Calculated properties

AgAsS (100) (Pnma, orthorhombic), top layer Ag, then S, from the bulk band edges by hybrid DFT (HSE06) -> surface electron affinity 4.4 eV
Rb3IrF7 (Cm, monoclinic) by r²SCAN shifted to the HSE06 gap -> refractive index at 589 nm (at 23° from c) 1.51, refractive index at 589 nm (at 41° from a) 1.55, refractive index at 589 nm (along b) 1.56
In2(TeO3)3 (Pnma, orthorhombic) by DFT (r2SCAN) -> energy above hull 0.0 meV/atom, cohesive energy 4.04 eV/atom, density 6.13 g/cm³, formation energy with spin-orbit coupling -1.372 eV/atom
Sm2MnTiO6 (P2_1/c, monoclinic) by r²SCAN+U -> Curie Weiss temperature without 4f moments -15 K
Te2SeO7 (Pmn2_1, orthorhombic) by hybrid DFT (HSE06) -> calculated band gap 4.5 eV
ZnFe(O2)F5 (Imma, orthorhombic) by r²SCAN+U -> electron density of states mass 11 m_e, effective density of conduction states at 300 K 9.2e+20 per cm³, distance to the next conduction band of its spin 0.00 eV, distance to the conduction bottom of the other spin 0.33 eV, hole mass 43 m_e, hole density of states mass 18 m_e
Bi2NiScO6 (Pc) by r²SCAN+U -> elastic constant (C44) 74.6 GPa, elastic constant (C55) 74.0 GPa, elastic constant (C66) 56.8 GPa, elastic constant (C15) -3.3 GPa, elastic constant (C25) -3.4 GPa, elastic constant (C35) 4.5 GPa
LaInMo2O8 (P-3m1) by r²SCAN+U -> shear modulus 9.4 GPa, Young's modulus 25.5 GPa, Poisson ratio 0.36, density 3.87 g/cm³, hydrostatic bulk modulus 28.9 GPa, universal anisotropy index 0.98
KPd2Bi2 (C2/m, monoclinic) by r²SCAN+rVV10 -> colour CIELAB (L*) 75, colour CIELAB (a*) -3, colour CIELAB (b*) 5, colour CIELAB (C*) 6
ordered Zn0.5Cd0.5SiAs2 (I-4, tetragonal) by DFT-PBEsol -> electron effective mass 0.07 electron masses
Ta2Nb (I4/mmm, tetragonal) by DFT (r2SCAN) -> resistivity times mean free path along worst axis 5.82 ×10⁻¹⁶ Ω m²
Li10N3Br (P-6m2, hexagonal) by DFT (r2SCAN) -> strongest Raman line 549 cm-1, strongest Raman line percent of area 42, strongest Raman line efficiency 180 ×10⁻⁹ per cm per sr, total Raman efficiency 420 ×10⁻⁹ per cm per sr, mean electronic permittivity 4.48